Gd0.5Y0.5VO3 in #62, disordered solid solution
functional: r²SCAN+U
mean sizes of spin moments in atomic spheres (Gd): 6.83 μB
mean sizes of spin moments in atomic spheres (V): 1.52 μB

BaZr0.75Nb0.25O3 in #221, disordered solid solution
functional: r2SCAN
mean sizes of spin moments in atomic spheres (Nb): 0.25 μB

Mg0.875Cr0.125S in #225, disordered solid solution
functional: r2SCAN
mean sizes of spin moments in atomic spheres (Cr): 3.45 μB